Calculated properties

OsTiLi4O6 [C2], Os-189 Moessbauer spectrometry; r2SCAN; isomer shift against a source of ¹⁸⁹Ir (Os): 0.55 mm/s
OsCa3N3 [P6_3/m], Os-189 Moessbauer spectrometry; r2SCAN; isomer shift against a source of ¹⁸⁹Ir (Os): -2.08 mm/s
Os2SmB2 [Fddd], Os-189 Moessbauer spectrometry; r2SCAN; isomer shift against a source of ¹⁸⁹Ir (Os): -0.85 mm/s
OsCoBaO6 [P312], Os-189 Moessbauer spectrometry; r2SCAN; isomer shift against a source of ¹⁸⁹Ir (Os): -1.64 mm/s